Calculations on holes in tetragonal CsAuCl3 perovskite (space group I4/mmm) with HSE06 with spin–orbit coupling yield a Seebeck coefficient α for a doping density of 1e+18/cm³ at 900 K of 420 μV K⁻¹, a Seebeck coefficient α for a doping density of 1e+19/cm³ at 900 K of 444 μV K⁻¹, a Seebeck coefficient α for a doping density of 1e+20/cm³ at 900 K of 254 μV K⁻¹ and a Seebeck coefficient α for a doping density of 1e+21/cm³ at 900 K of 91 μV K⁻¹.

With r²SCAN+rVV10, we obtain for Ga2HgSe3Te (space group #1) a Bader partial charge averaged over Hg sites of 0.34 e, a Bader partial charge averaged over Ga sites of 0.97 e, a Bader partial charge averaged over Te sites of -0.32 e and a Bader partial charge averaged over Se sites of -0.65 e.

Calculations on BiCdNa (space group #186) with r²SCAN+rVV10 yield a computed energy band gap of 0.0 eV.

Calculations on pyrite-type SnO2 (space group Pa-3) (-0.5% uniaxial strain along [111]) with hybrid DFT (HSE06) yield a frequency of the lowest Γ-point optical mode (negative values denote imaginary frequencies) of 113.5 cm^-1.

Calculations on molybdenum trioxide (MoO3) (space group #62) with DFT (r2SCAN) yield a distance to the convex hull of 0.0 meV/atom, an E_coh per atom of 5.61 eV per atom and a ρ_calc of 4.33 g/cm^3. In experiments on MoO3 (Pnma), the cohesive energy is 2136 kJ/mol, or 5.535 eV per atom (orthorhombic, atomization energy at 0 K) and the density is 4.69 g/cm³ (orthorhombic).

Calculations on GeO8Sb2Sr (space group #12) with DFT (r2SCAN) yield a mean Sb-site bond distance (CN = 4) of 1.883 Å.

With hybrid DFT (HSE06), we obtain for the (010) surface of V3O5F3 (space group Cc) (ending in F over F and 2 O, from the bulk band edges) a surface EA of 6.2 eV.

With r²SCAN+U, we obtain for Ba2NiO5Zn (space group #187) a V/N of 15 Å³/atom.

With r²SCAN+rVV10, we obtain for Ag2S2Se2SnSr (space group #5) a C46 of -0.1 GPa.

Calculations on Co2NiW (space group #139) with DFT (r2SCAN) yield a NN Co–Ni separation of 2.53 Å and a NN W–Co separation of 2.53 Å.

With DFT (r2SCAN), we obtain for Ga2O7Pt2 (space group #227) (remark: has imaginary modes; without LO-TO splitting) a highest-frequency Γ mode without LO–TO splitting of 809 cm^-1.

Calculations on Ge2Ru2Sc (space group #139) with DFT-PBEsol yield a ΔE_f of -0.5 eV per atom.

Calculations on Ce2O2Se2V (space group #12) with DFT (r2SCAN) yield an average QTAIM atomic volume of Ce of 19.4 Å^3, an average QTAIM atomic volume of V of 11.3 Å^3, an average QTAIM atomic volume of O of 12.5 Å^3 and an average QTAIM atomic volume of Se of 30.7 Å^3.

Calculations on a neutral Cu antisite on the Al site (Cu(Al)) (next to 2 Al, 4 Cu, 3 Nb and 3 Ta) in Al2Cu2NbTa (space group #38) (supercell of 36 atoms) with DFT (r2SCAN) yield an average nearest-neighbor outward relaxation at the defect site of -0.024 Å and a largest atomic shift in the host crystal of 0.059 Å.

With DFT (r2SCAN), we obtain for γ-H3NiZr a ΔE_f of -0.5 eV per atom.

With r²SCAN with HSE06 band edges, we obtain for a substitutional F impurity at the O site (F(O)) in Lu4O12Zr3 (space group #1) (site at 0.07 0.6 0.9, multiplicity 1, Wyckoff letter a) a ZPL position for hole capture by a center of charge 0 of 4.62 eV, a Franck–Condon shift for hole capture at charge 0 of 1.11 eV, an average phonon energy for hole capture in charge state 0 of 54 meV, a lower bound to the Huang-Rhys S factor for hole capture at a centre in charge state 0 of 20.5, a classical activation energy for non-radiative capture of a hole by the defect with charge 0 of 2.79 eV and a PL band maximum ħω_max for radiative capture of a VBM hole in charge state 0 of 3.51 eV.